Calculated properties

Within vdW-DF-C09, a neutral Mn monovacancy in Mn₂La₂BaO₇ (I4/mmm, No. 139) (pure-element reservoirs, 24-atom supercell) (remark: doubtful: it includes the strain energy of another functional's geometry) is found to have a defect formation energy of 3.02 eV.
A neutral Mg monovacancy in MgBa₂P₂ (Ibam, No. 72) (pure-element reservoirs, 30-atom supercell) was studied in DFT-LDA (remark: doubtful: it includes the strain energy of another functional's geometry), where its defect formation energy equals 2.77 eV.